rhombohedral Ag6Pt (R-3m) (compare: mixture) was studied in PBEsol, where its GGA-PBEsol atomic volume equals 16.43 Å³/atom and its energy of formation ΔEf (GGA-PBEsol) equals 0.042 eV/atom.